Q: What does r2SCAN give for B2 NiAl [Pm-3m]?
A: The Debye temperature ΘD from the average sound velocity is 545.4 K.

Q: What does r²SCAN+U give for Rb3Ca2PuO6 [C2/m]?
A: The electric field gradient (EFG) Vzz at calcium nuclei is 3.13 ×10²¹ V/m², the asymmetry parameter η of the Ca EFG tensor is 0.07, the Ca quadrupolar coupling constant CQ (absolute value) is 3.09 MHz and the maximum calcium nuclear quadrupole resonance (NQR) frequency is 0.662 MHz.

Q: What does PBEsol give for Cu2GaAlSeS3 [P1] (remark: doubtful)?
A: The average high-frequency dielectric constant is 8.249 and the n∞ (orientational average) is 2.872.

Q: What does r2SCAN give for half-Heusler YPtSb (at a temperature of 600 K)?
A: The frequency at 50% cumulative lattice thermal conductivity for 100 nm grains is 54 cm^-1 and the frequency at 90% cumulative lattice thermal conductivity for 100 nm grains is 136 cm^-1.